We ran r²SCAN on MnYGe(001) (No. 62) (top layer half a layer of Mn, then half a layer of Mn and Ge) and found that its direction-averaged surface stress (tensile positive) is 0.3 N/m. When orthorhombic Bi₂SiO₅ (No. 36) (-1.5% biaxial (100) strain at constant perpendicular cell length) is calculated with r²SCAN, the total energy per atom referenced to zero strain is 3.967 meV per atom and the average in-plane normal stress (+ tensile, − compressive) is -3.175 GPa.